MACE-MPA-0 (machine-learned potential) predicts that CaIn2Si2O8 (P-3c1) has a unit cell volume (Z = 2) of 398.4 Å³.
r²SCAN gives LaAuGa4 (P21/m, No. 11) a unit cell volume of 241.7 Å³, a number of formula units Z of 2 and a volume per atom of 20.14 Å³.
GFN1-xTB (tight binding) gives WZ InAs a unit cell volume of 112.5 Å³ and a number of atoms in the cell of 4.
r²SCAN+rVV10 gives Ag2HgSnSe2S2 (C2, No. 5) a unit cell volume (16 atoms) of 412.8 Å³.
r²SCAN predicts that K2CoAgH6 (P-3m1, No. 164) has a unit cell volume of 138.4 Å³ and a number of atoms in the cell of 10.
MACE-MPA-0+D3(BJ) (machine-learned potential) gives La3YO4I4 (I4mm, No. 107) a unit cell volume of 599.9 Å³ and a number of formula units Z of 2.
r²SCAN gives 211 MAX phase Ta2AlC a unit cell volume (Z = 2) of 114.1 Å³ and a volume per atom of 14.26 Å³.
PET-MAD-S 1.6+D3(BJ) (machine-learned potential) predicts that C6H4Br2O2S (Pc, No. 7) has a unit cell volume of 410.7 Å³, a number of atoms in the cell of 30 and a volume per atom of 13.69 Å³.
HSE gives HgGa2SiAs4 (I-42m, No. 121) a unit cell volume of 375.2 Å³ and a number of formula units Z of 2.
WC predicts that InCu3O2 (R-3m) has a unit cell volume (hexagonal axes, Z = 3) of 277.8 Å³.
WC gives LiHfRhGe (F-43m, No. 216) a unit cell volume (16 atoms) of 236.5 Å³ and a volume per atom of 14.78 Å³.
r²SCAN gives SrSnN2O8 (C2/m, No. 12) a unit cell volume of 280.2 Å³ and a number of formula units Z of 2.
r²SCAN gives S (P3121, No. 152) (remark: doubtful: it relaxed to a cell whose proportions differ from the given one's by over 8%) a unit cell volume (3 atoms) of 80.63 Å³.
PET-OMat-S (machine-learned potential) gives CaZrCo10 (P6/mmm) a unit cell volume of 160.6 Å³ and a number of atoms in the cell of 12.
GGA-PBE predicts that Al3NAs2 (I-4m2, No. 119) has a unit cell volume (12 atoms) of 218.1 Å³ and a volume per atom of 18.17 Å³.
r²SCAN gives TiNbRu2 (P4/mmm, No. 123) a unit cell volume (4 atoms) of 60.17 Å³.
rev-vdW-DF2 predicts that Sc2ZnGeO5 (P3m1, No. 156) has a unit cell volume of 110.8 Å³, a number of atoms in the cell of 9 and a volume per atom of 12.31 Å³.
DFT-LDA predicts that beta-Ta2N has a unit cell volume (9 atoms) of 115.6 Å³.
HSE gives Mg2BPN4 (Pmn21) a unit cell volume (16 atoms) of 148.8 Å³ and a volume per atom of 9.300 Å³.
GGA-PBEsol predicts that RuCuAl (I4mm, No. 107) has a unit cell volume (6 atoms) of 77.64 Å³.
GGA-PBEsol gives Li2CuPS4 (I-42m, No. 121) a unit cell volume (16 atoms) of 290.8 Å³.
GGA-PBE gives LuCrB3C (Pbam, No. 55) a unit cell volume (24 atoms) of 216.7 Å³.
GGA-PBEsol gives Cs2ReF6 (P-3m1, No. 164) a unit cell volume of 167.6 Å³ and a number of formula units Z of 1.
r²SCAN gives Na2HfF6 (P42/mnm, No. 136) a unit cell volume of 260.8 Å³ and a number of formula units Z of 2.